First-principles data

## InSc3N4 (Pm-3m)
r2SCAN meta-GGA results
cell volume: 93.76 Å³
number of formula units Z: 1

## HfAuRb3F6 (P4/mbm)
r2SCAN meta-GGA results
conventional cell volume: 487.7 Å³
number of formula units Z: 2

## Re2AgGa (P4/mmm)
r2SCAN meta-GGA results
unit cell volume (Z = 1): 59.79 Å³

## GaAl3N4 (Pm-3m)
r2SCAN meta-GGA results
cell volume (8 atoms): 68.31 Å³

## Sc2CBi (P63/mmc)
DFT (PBEsol) results
unit cell volume (Z = 2): 146.4 Å³

## InFeRuNb (F-43m)
vdW-DF3-opt2 results
conventional cell volume: 240.6 Å³
number of atoms in the cell: 16

## In4Mg5Li6Cl20 (I4/mmm)
r2SCAN+rVV10 results
unit cell volume: 1492 Å³
number of atoms in the cell: 70

## tetragonal BTO (P4mm)
r2SCAN meta-GGA results
unit cell volume (Z = 1): 64.90 Å³
volume per atom: 12.98 Å³

## barium metavanadate (BaV2O6) (C2/m)
r2SCAN+rVV10 results
cell volume V: 285.5 Å³
number of formula units Z: 2

## ScZrRhCu (F-43m)
PET-OMAD-S (machine-learned potential) results
cell volume (Z = 4): 268.0 Å³

## C18H28N2O2 (P-1)
r2SCAN+rVV10 results
unit cell volume (Z = 1): 389.5 Å³

## AuCs2HI6 (I4/mmm)
r2SCAN+rVV10 results
unit-cell volume (Z = 2): 785.2 Å³
volume per atom: 39.26 Å³

## Al4Se3Po2 (C2/m)
PET-MAD-S 1.6 (machine-learned potential) results
unit cell volume: 421.7 Å³
number of formula units Z: 2
volume per atom: 23.43 Å³

## GaScI4 (C2/m)
r2SCAN+rVV10 results
unit cell volume: 445.4 Å³
number of formula units Z: 2

## ZnBeO2 (Pna21)
r2SCAN+rVV10 results
cell volume: 142.9 Å³
number of atoms in the cell: 16

## Ga4ZnMgTe8 (P-4)
r2SCAN meta-GGA results
cell volume (14 atoms): 443.8 Å³

## antiperovskite TlY3C
DFT-LDA results
volume of the unit cell: 112.3 Å³
number of formula units Z: 1
volume per atom: 22.45 Å³

## Ir2GeSi (P4/mmm)
DFT (PBEsol) results
unit-cell volume (4 atoms): 55.79 Å³

## LaZnAl (P4/nmm)
HISS results
unit cell volume (Z = 2): 144.3 Å³

## Cd2Zn5S6Se (R3m)
DFT (PBE) results
unit cell volume (hexagonal axes, Z = 3): 933.7 Å³
volume per atom: 22.23 Å³

## AlMg (R-3m)
PET-OMat-S (machine-learned potential) results
cell volume V (hexagonal axes, 6 atoms): 116.6 Å³

## Cs2SiGeH6 (Pm)
SCAN+rVV10 results
volume of the unit cell: 205.2 Å³
number of formula units Z: 1

## VZrB4 (Immm)
PET-OMat-S (machine-learned potential) results
cell volume V (12 atoms): 110.0 Å³

## BeCd3S2Te2 (R3m)
BEEF-vdW results
unit-cell volume (hexagonal axes, 24 atoms): 674.2 Å³
volume per atom: 28.09 Å³

## NaMnF5 (Immm)
r2SCAN+U results
unit cell volume: 191.5 Å³
number of atoms in the cell: 14

## Zn3Si2GeN6 (P31m)
DFT (PBE) results
unit-cell volume: 133.9 Å³
number of formula units Z: 1
volume per atom: 11.16 Å³

## Ga4CoSr (Pmma)
r2SCAN meta-GGA results
unit cell volume: 220.9 Å³
number of atoms in the cell: 12

## Ag4Cu3 (I4/mmm)
r2SCAN meta-GGA results
cell volume V (14 atoms): 207.1 Å³

## Ca3CeTh2As6 (C2/m)
r2SCAN+rVV10 results
cell volume (24 atoms): 646.1 Å³

## Ga2Al2P3As (P3m1)
DFT-LDA results
cell volume V: 163.7 Å³
number of formula units Z: 1

## tetragonal germania
rVV10 results
cell volume (Z = 2): 59.52 Å³

## SrCaHg2 (Fm-3m)
r2SCAN meta-GGA results
volume of the conventional unit cell (16 atoms): 462.9 Å³